Computed values

tetragonal Zn₂MgAl₂ (space group No. 139) by DFT-PBEsol => lowest optical phonon frequency at Γ (imaginary shown as negative) 111.0 cm⁻¹, phonon contribution to the basal-plane electrical resistivity at 300 K 6.494 μΩ·cm, c-axis ρe-ph at 300 K 20.91 μΩ·cm, electron-phonon coupling constant λ 0.418, electronic mean free path at T = 300 K 14.01 nm
orthorhombic Sc₆PS₄ (space group No. 63) by DFT-r2SCAN => ρλ figure of merit along the worst transport axis 29.4 ×10⁻¹⁶ Ω m²
ZrSn3O8 (space group Immm), temperature: 300 by DFT-r2SCAN => κL along c at 300 K (r2SCAN-BTE) 33.67 W m⁻¹ K⁻¹
wurtzite MnSe by Boltzmann equation in r2SCAN => fraction of the phonon thermal conductivity carried by interband tunneling at 300 K (r2SCAN BTE) 0.67 %, r2SCAN average phonon linewidth-to-frequency ratio at 300 K 1.6 %
tetragonal Fe₅SiB₂ (space group No. 140) by DFT-r2SCAN => heat of formation -0.27 eV/atom
orthorhombic La₂NiO₄ (space group No. 64) by r2SCAN+U => O 2p PDOS per atom integrated over occupied states 4.9, DOS-weighted average of E − E_VBM over occupied O 2p states -2.82 eV
monoclinic Cs₂IrH₄F₁₀ (space group No. 14) by DFT-r2SCAN => F 2p PDOS per atom integrated over occupied states 5.6, DOS-weighted average of E − E_VBM over occupied F 2p states -4.47 eV
orthorhombic Ta₆NbPd (space group No. 65) by DFT-r2SCAN => reflectivity (450 nm) 56 %, reflectivity (550 nm) 63 %, reflectivity (633 nm) 68 %, reflectivity (650 nm) 68 %
monoclinic LiTlIrF₆ (space group No. 15) by DFT-HSE06 => calculated band gap Eg 2.07 eV
tetragonal Ti₂VIr (space group No. 131) by DFT-r2SCAN => bulk elastic modulus 199 GPa
Mg3Ni2Si4 (space group C2/m) by DFT-r2SCAN => C11 137 GPa, C12 86.5 GPa, C13 71.6 GPa, C22 155 GPa, C23 83.9 GPa, C33 131 GPa
BaSrIn2Cl6 (space group R3) by r2SCAN+SOC => spin-orbit-induced spin splitting in the valence band 6 meV, CB spin splitting 36 meV, spin-splitting coefficient αCB 0.27 eV Å